Calculated properties

| Formula | Space group | Case | Functional | Remark | Result |
|---|---|---|---|---|---|
| Mo2Al3 | I4/mmm | at 4.5 GPa | PET-OMAD-S (machine-learned potential) | - | cell volume per atom 14.7 Å³ per atom |
| Mg4PdZn3 | P4/mmm | - | r2SCAN | - | ⟨q_Bader⟩(Mg) 1.55 e; ⟨q_Bader⟩(Pd) -1.86 e; ⟨q_Bader⟩(Zn) -1.45 e |
| Cu2PdSi | Cmcm | - | r2SCAN | - | ⟨q_Bader⟩(Cu) 0.06 e; ⟨q_Bader⟩(Pd) -0.46 e; ⟨q_Bader⟩(Si) 0.33 e |
| Ca3Ag4Sn2 | C2/m | - | r2SCAN | - | σ_abs/V for a small spherical nanoparticle in water at λ = 400–700 nm 27 μm²/μm³; σ_abs/V for a small spherical nanoparticle in water at λ = 700–1350 nm 6.8 μm²/μm³ |
| BaCaMnTe3 | Cmcm | - | r²SCAN+rVV10 | - | m*_DOS (electrons) 0.54 m0; conduction-band effective DOS at 300 K 1e+19 cm⁻³; gap to the next-higher conduction band in the same spin channel 0.35 eV; hole effective mass 1.8 m0; effective hole mass for density of states calculations 3.2 m0; effective DOS Nv (T = 300 K) 1.5e+20 cm⁻³ |
| CaLaPS | R3m | - | r²SCAN+rVV10 | - | mean Ca on-site force constant 76 N/m; mean La on-site force constant 128 N/m; mean P on-site force constant 109 N/m; mean S on-site force constant 75 N/m |
| NiPd2Cu2 | C2/m | - | r²SCAN + SOC | - | μ_orb of Ni (spins ∥ b) 0.068 Bohr magnetons |
| Ge3As2P | C2/m | - | r²SCAN+rVV10 and r²SCAN | - | dimensionless Fröhlich coupling strength for electrons 0.071; Eb (electron polaron) 2.1 meV; m*_pol (electron) 0.41 m0; Fröhlich electron-phonon coupling parameter for holes 0.094; binding energy of the hole polaron 2.9 meV; polaron-renormalized hole effective mass 0.35 m0 |
| amorphous Hf0.54Si0.46O0.8N0.8 | - | - | r²SCAN+rVV10 | a learned potential made the glass | Cahill-Pohl lower limit to the thermal conductivity at 300 K 1.0 W/mK; high-temperature limit of the Cahill-Pohl minimum thermal conductivity 1.2 W/mK; longitudinal sound velocity 5.35 km s⁻¹; transverse acoustic velocity 2.92 km s⁻¹ |
| CN | Pnnm | holes | r²SCAN + SOC | - | S (300 K, doping 1e+18 cm⁻³) 448 uV/K; S (300 K, doping 1e+19 cm⁻³) 255 uV/K; S (300 K, doping 1e+20 cm⁻³) 92 uV/K; S (300 K, doping 1e+21 cm⁻³) 21 uV/K |
| Ca2CuNiN2 | Pmmm | - | r2SCAN | - | density of electronic states at εF 0.22 per eV per atom |
| C10H10Cu3N4O12 | P2_1/c | - | r²SCAN+rVV10 | - | N 2p PDOS per atom integrated over occupied states 3.4; occupied N 2p band centre relative to the VBM -4.82 eV; H 1s PDOS per atom integrated over occupied states 0.4; occupied H 1s band centre relative to the VBM -7.16 eV |
| Sc4RuPd2Zn | R-3m | - | r2SCAN | - | heat of formation -0.75 eV atom⁻¹ |
| RuIr3 | Pm-3m | - | HSE03 | - | density of states within about 0.2 eV of the Fermi energy 0.691 states/eV per atom; ⟨vF⟩ 8.220 10⁵ m/s |
| LaCo2As3 | P2_1 | - | r²SCAN+rVV10 | - | heat of formation -0.69 eV atom⁻¹ |
| TiSn2Te6 | P-31m | - | LDA | doubtful: it relaxed to a cell whose proportions differ from the given one's by over 8% | lowest optical phonon frequency at Γ (imaginary shown as negative) 32.66 cm^-1 |